Simulation summary

Task: estimate the r2SCAN meta-GGA result for ScPdSn (P6̄2c).
Answer: C11 195 GPa, C12 83.2 GPa, C13 84.0 GPa, C33 143 GPa and C44 67.2 GPa